| formula | space group | case | theory | remark | substitutional energy [eV] |
|---|---|---|---|---|---|
| triclinic Hf₃Zr₄CN₆ | P1 | oxygen incorporated on the nitrogen sublattice (O_N) (site 1 of 6), 1 in every 12 substituted | SevenNet-l3i5 (machine-learned potential) | - | -1.1 |
| rhombohedral BaCa intermetallic | R3̄m | strontium incorporated on the calcium sublattice (Sr_Ca), 1 in every 16 substituted | r²SCAN+SOC | doubtful: it includes the strain energy of another functional's geometry | -0.1 |
| trigonal zirconium iron silicide Zr₆FeSi₂ | P31m | lead incorporated on the silicon sublattice (Pb_Si), 1 in every 6 substituted | rMS-RPBEl | doubtful: it includes the strain energy of another functional's geometry | 1.2 |
| hexagonal Ba₅Ga₅Sn intermetallic | P6̄m2 | hafnium incorporated on the barium sublattice (Hf_Ba) (14-fold site), 1 in every 15 substituted | PET-OMAD-S (machine-learned potential) | - | 1.7 |